First-principles data

| crystal | space group | functional | result |
|---|---|---|---|
| tetragonal O3PTl | P-421c | r2SCAN | C11 43.9 GPa; C12 15.0 GPa; C13 19.8 GPa; C33 35.1 GPa; C44 3.1 GPa; C66 14.8 GPa |
| monoclinic Nb4Ta3W4 | C2/m | r2SCAN | C46 -11.6 GPa |
| La3Cu3Ga | Cmcm | r2SCAN | C11 95.2 GPa; C12 54.6 GPa; C13 47.2 GPa; C22 75.9 GPa; C23 47.6 GPa; C33 82.7 GPa |
| kagome FeSn | P6/mmm | r2SCAN | C11 186 GPa; C12 81.4 GPa; C13 36.4 GPa; C33 181 GPa; C44 42.2 GPa |